{"compound": "Cu2S", "space_group": "P43212", "system": "substitutional As on the S site (As_S), in the growth environment that most promotes this defect", "method": "r2SCAN with HSE06 band edges", "remark": "further charges may be stable", "formation energy with Fermi level in mid gap [eV]": 0.80}
{"compound": "IrRhV", "space_group": "Cmcm", "method": "r²SCAN", "interband ε2 (3 eV)": 32, "interband ε2 (5 eV)": 9.0}
{"compound": "NaNiIO6", "space_group": "P312", "system": "at 600 K", "method": "r²SCAN", "median free path (heat carriers) [nm]": 17, "median speed (heat carriers) [km/s]": 3.5, "median lifetime (heat carriers) [ps]": 4.9}
{"compound": "Mg3P2", "space_group": "R-3c", "method": "r²SCAN", "hole mass (in the ab plane) [m_e]": 2.3, "hole mass (along c) [m_e]": 0.22}
{"compound": "SnBa4Te5", "space_group": "I4", "method": "r2SCAN+rVV10", "remark": "without LO-TO splitting", "top optical phonon [cm⁻¹]": 119}
{"compound": "AuPtMg4", "space_group": "P4/mmm", "method": "r²SCAN", "plasma frequency [eV]": 6.27, "rms Fermi velocity [×10⁵ m/s]": 9.44, "resistivity times mean free path [×10⁻¹⁶ Ω m²]": 12.9, "lowest plasma frequency [eV]": 6.25, "highest plasma frequency [eV]": 6.28, "resistivity times mean free path along best axis [×10⁻¹⁶ Ω m²]": 12.6}
{"compound": "CsBa2Ta3O10", "space_group": "P4/mmm", "system": "Sr on Cs's site, in the growth that favours it most", "method": "r2SCAN with HSE06 band edges", "formation energy with Fermi level in mid gap [eV]": -0.94}
{"compound": "ZrTi3As2P2", "space_group": "P3m1", "method": "r²SCAN", "shear modulus [GPa]": 88.3, "Young's modulus [GPa]": 218, "Poisson ratio": 0.23, "density [g/cm³]": 5.44, "hydrostatic bulk modulus [GPa]": 135, "universal anisotropy index": 0.50}